First-principles data

BaCaSn (Pnma), temperature: 600, carriers: holes, doping: 19 by r2SCAN → longitudinal modulus, as AMSET was given it 56 GPa
Mg2ZnO3 (P-3m1) by strained cells' stresses (r²SCAN) → longitudinal modulus, as AMSET was given it 314 GPa